First-principles data

La3Zn2Al (P4/mmm) by SG4 -> volume of the unit cell 153.1 Å³, number of formula units Z 1